Q: What does PBEsol+U give for Mg6TiSe8 [Fm-3m]?
A: The unit cell volume is 1277 Å³, the number of formula units Z is 4 and the volume per atom is 21.28 Å³.

Q: What does HSE give for HfZrNi2Ge4 [P4mm]?
A: The unit cell volume (8 atoms) is 127.8 Å³.

Task: estimate the r²SCAN result for monoclinic Ba2CuAlF9 [P2_1].
Answer: unit cell volume (26 atoms) 363.0 Å³

Task: estimate the DFT-LDA result for tetragonal Ca5Ga4Pb [P4/mmm].
Answer: unit cell volume (Z = 1) 234.1 Å³

Task: estimate the r²SCAN result for tetragonal ZrCoIr2 [P4/mmm].
Answer: unit cell volume 59.72 Å³ and number of atoms in the cell 4

Task: estimate the B3LYP result for B20 CoSi [P213].
Answer: unit cell volume (8 atoms) 86.48 Å³

Task: estimate the HSE result for orthorhombic MgHg2SSe2 [Cmc2_1].
Answer: unit cell volume (Z = 4) 650.1 Å³

Q: What does r²SCAN give for tetragonal TiFe5Si4 [I4/mmm]?
A: The unit cell volume is 422.8 Å³ and the number of formula units Z is 4.

Q: What does GGA-PBE give for orthorhombic Fe3CoPt4Ni4 [Pmm2]?
A: The unit cell volume (12 atoms) is 155.2 Å³.

Task: estimate the GGA-PBEsol result for rhombohedral Zr2Rh4AlAs [R-3m].
Answer: unit cell volume (hexagonal axes, 24 atoms) 373.4 Å³

Q: What does PET-OMat-S (machine-learned potential) give for CuPt-ordered GaAlAs2?
A: The unit cell volume (hexagonal axes) is 284.1 Å³ and the number of formula units Z is 3.

Q: What does SCAN give for cubic V6RhPd [Pm-3]?
A: The unit cell volume (8 atoms) is 106.9 Å³.

Task: estimate the r2SCAN+rVV10 result for rhombohedral Mg4Sc5In3S16 [R-3m].
Answer: unit cell volume (hexagonal axes) 1826 Å³, number of atoms in the cell 84 and volume per atom 21.74 Å³

Task: estimate the r²SCAN result for tetragonal Ba2MoO4 [I4/mmm].
Answer: unit cell volume 217.0 Å³ and number of formula units Z 2

Task: estimate the PET-OMat-S (machine-learned potential) result for vacancy-ordered double perovskite Rb2PtCl6 [Fm-3m].
Answer: unit cell volume 1071 Å³, number of formula units Z 4 and volume per atom 29.76 Å³

Q: What does r²SCAN give for monoclinic Zn4TeSeS2 [Cm]?
A: The unit cell volume is 359.6 Å³ and the number of formula units Z is 2.